First-principles data

formula, symmetry, functional, MLIP-relaxed volume (no DFT relaxation) [Å^3/atom], energy of formation ΔEf from a machine-learned interatomic potential at the geometry optimized with that potential rather than DFT [eV per atom], "energy relative to competing phases from a machine-learning potential, on a geometry optimized with the potential but not with DFT [meV/atom]"
cubic LiNiIn₂, Fm3̄m, "a learned potential, on a structure that the potential relaxed and DFT didn't", 15.85, -0.291, -1
Ca2Pt, Pnma, "a learned potential, on a structure that the potential relaxed and DFT didn't", 31.58, -0.510, 161